## CaAl2TeO6 (space group C2/c)
r2SCAN results
quadrupole coupling size (Al): 8.83 MHz
highest NQR line (Al): 2.37 MHz
field gradient Vzz (Te): -39.0 ×10²¹ V/m²
field gradient's asymmetry (Te): 0.53

## Lu2GaSbO7 (space group Imma)
r2SCAN results
quadrupole coupling size (Sb): 186 MHz
highest NQR line (Sb): 54.7 MHz